Calculated properties

1. CoSi$_{64}$ (R$\bar{3}$m): r2SCAN meta-GGA 11 component of the elastic stiffness tensor in Voigt notation 197 GPa, 12 component of the elastic stiffness tensor in Voigt notation 54.6 GPa, 13 component of the elastic stiffness tensor in Voigt notation 42.8 GPa, 33 component of the elastic stiffness tensor in Voigt notation 202 GPa, 44 component of the elastic stiffness tensor in Voigt notation 58.7 GPa, 14 component of the elastic stiffness tensor in Voigt notation -12.4 GPa
2. Mn$_{11}$Pd$_{21}$ (P4/mmm), 600 K: r2SCAN meta-GGA phonon frequency below which 50% of the heat is carried 56 cm^-1, phonon frequency below which 90% of the heat is carried 134 cm^-1
3. amorphous Co88Ta12: r2SCAN meta-GGA (remark: a learned potential made the glass) density 10.430 g/cc, average CN 12.595, bond length averaged over all bonds 2.560 angstrom, E$_{form}$ 0.076 eV atom⁻¹
4. TaNbCo$_{3}$Cu (R3m): HSE12s near-Fermi-level density of states (DOS, window half-width ≈ 0.2 eV) 0.444 states/eV per atom
5. NbIr$_{3}$Ga$_{2}$ (P4/mmm): r2SCAN meta-GGA (ρλ)_max (worst transport axis) 14.4 ×10⁻¹⁶ Ω m²
6. TiIrO4 (Cmmm): r2SCAN meta-GGA L* 60, color coordinate a* -4, colour coordinate b* -2, C* (CIELAB color) 5
7. Ba$_{2}$SrCo$_{2}$O$_{6}$ (R$\bar{3}$m): r2SCAN+U shifted to the HSE06 gap direct absorption edge (α = 1 μm⁻¹) 3.67 eV, theoretical excess of the optical onset over the energy gap 0.07 eV, direct absorption edge (α = 10 μm⁻¹) 4.04 eV, linear absorption coefficient (direct transitions, 589 nm) 0.00 per μm, photovoltaic efficiency limit of a 0.5 μm film from direct optical transitions 0.6 %
8. YHBr$_{2}$ (R3m): r2SCAN+rVV10 average Bader volume per Y atom 13.8 Å3, average Bader volume per H atom 7.7 Å3, average Bader volume per Br atom 33.4 Å3